crystal, symmetry, theory, average frequency of the IR-active modes [cm^-1]
BiFe2SbO6, R3, derived from displacements and Berry phases for the dielectric response (r2SCAN+U), 193